Computed values

ThRhPt (I4/mmm) by DFT-r2SCAN => total magnetic moment per formula unit 0.00 μ_B